crystal & space group & system & functional & remark & result \\
\hline
Nb$_{2}$S$_{2}$Se$_{4}$Ti & R3m, no. 160 & - & r2SCAN+rVV10 & - & magnetization 0.11 T; spin polarization P at the Fermi energy -47 % \\
BCl$_{3}$ & P6$_{3}$/m, no. 176 & - & r2SCAN+rVV10 & - & rms displacement of B along c at 298 K 0.190 angstrom; u$_{rms}$,⊥c(B, 298 K) 0.184 angstrom; rms displacement of Cl along c at 298 K 0.255 angstrom; u$_{rms}$,⊥c(Cl, 298 K) 0.205 angstrom \\
Al$_{3}$Ga$_{2}$Zr & C2/c, no. 15 & - & r²SCAN & - & average QTAIM atomic volume of Zr 15.7 Å^3; average QTAIM atomic volume of Ga 20.8 Å^3; average QTAIM atomic volume of Al 14.8 Å^3 \\
Ac$_{2}$CrMgO$_{6}$ & P2$_{1}$/c, no. 14 & - & r2SCAN + spin-orbit coupling & - & spin magnetization 0.19 T \\
orthorhombic B$_{2}$Os & Pmmn, no. 59 & - & r²SCAN & - & ⟨q$_{Bader}$⟩(Os) 0.10 e; ⟨q$_{Bader}$⟩(B) -0.05 e \\
FeRb$_{3}$S$_{3}$ & Cmce, no. 64 & - & r²SCAN & - & calculated minimum direct energy gap 1.62 eV; calculated energy gap including spin-orbit interaction 1.61 eV \\
AsNi$_{4}$Y & Cmmm, no. 65 & - & r²SCAN & - & interband ε$_{2}$ at 3 eV 8.8; interband ε$_{2}$ at 5 eV 6.3 \\
chalcopyrite BCuS$_{2}$ & - & point defect Ti$_\text{Cu}$, 25% Ti doping & PBEsol+SOC & doubtful: the moment doesn't fit the electron count, so bands are partly filled on this k-mesh & net μ$_{spin}$ per cell 2.836 μ_B; highest spin moment of any atom 1.588 μ_B; maximum absolute m$_{orb}$ over all atomic sites 0.024 μ_B \\
NiSmZn$_{2}$ & Cmcm, no. 63 & - & r²SCAN & 4f levels left out & calculated VBM–CBM gap 0.00 eV \\
SeTeW & P-3m1, no. 164 & for T = 300 K & r2SCAN+rVV10 & - & median mean free path of heat-carrying phonons 120 nm; thermal-conductivity-weighted median phonon group velocity 2.3 km/s; median heat-carrier lifetime 48 ps \\
kesterite-type Ag$_{2}$GeSe$_{4}$Zn & - & point defect Sb$_\text{Ge}$ & r2SCAN with HSE06 band edges & - & FWHM at 300 K of the luminescence from hole capture by a centre of charge 0 0.28 eV \\
WC-type MoN & - & - & PBEsol+DMFT & - & highest long-lived on-site d-electron moment in the paramagnetic (PM) phase 0.056 μ_B; largest instantaneous d-shell magnetic moment 1.699 μ_B; mass enhancement m*/m 1.111 \\
Fm-3m Ba2MgWO6(100) on Pnma LaYO3(100) & - & - & r2SCAN+rVV10 & - & work of separation 1.51 J/m²; shortest interfacial contact distance 1.92 angstrom; interfacial dipole energy 0.515 eV \\
Nb4ZnC2S & P-6m2 & - & r²SCAN & - & S-site V$_{zz}$ 3.55 ×10²¹ V/m²; EFG asymmetry parameter η at the S site 0.00; S quadrupolar coupling constant C$_{Q}$ (absolute value) 5.95 MHz; highest pure quadrupole resonance frequency of sulfur 2.98 MHz \\
CuVO3 & R3c & (10-11) surface & r²SCAN & may be polar & surface formation energy 0.67 J/m² \\
Ir(111)/K$_{2}$SnCl$_{6}$(111) interface & - & - & r2SCAN+rVV10 & - & shortest interfacial contact distance 2.63 angstrom; interfacial dipole energy 1.36 eV \\